At the DFT (r2SCAN) level, cubic AlBiO3 shows a unit cell volume of 53.04 Å³, a number of formula units Z of 1 and a volume per atom of 10.61 Å³.
According to DFT-PBEsol, Zr2O in P-3m1 has a unit cell volume of 47.14 Å³ and a number of formula units Z of 1.
At the DFT-PBE level, SrAgSi3 in I4mm shows a unit cell volume (Z = 2) of 200.0 Å³.
At the PW91 level, W2Mo in Fmmm shows a unit cell volume (12 atoms) of 193.4 Å³ and a volume per atom of 16.12 Å³.
According to SCAN, Ge2TeS in Pm has a unit cell volume (4 atoms) of 97.89 Å³.
At the DFT-PBEsol level, beta-zirconium monosilicide in Cmcm shows a unit cell volume (8 atoms) of 138.1 Å³ and a volume per atom of 17.27 Å³.
According to DFT (r2SCAN), Pb4SeS3 in Cmmm has a unit cell volume of 437.8 Å³ and a number of formula units Z of 2.
At the hybrid DFT (HSE06) level, NaAgO2 in C2/m shows a unit cell volume of 105.4 Å³, a number of atoms in the cell of 8 and a volume per atom of 13.18 Å³.
According to DFT-PBEsol, Au2Pd2SnBi in Cmcm has a unit cell volume of 466.9 Å³ and a number of formula units Z of 4.
According to DFT-PBEsol, TaNb2Si3C6 in P3m1 has a unit cell volume (12 atoms) of 145.3 Å³.
At the PET-OMat-S (machine-learned potential) level, AgAl3 in P4/mmm shows a unit cell volume (4 atoms) of 66.84 Å³.
According to DFT (r2SCAN), Mg2HgO3 in I4/mmm has a unit cell volume (12 atoms) of 138.4 Å³.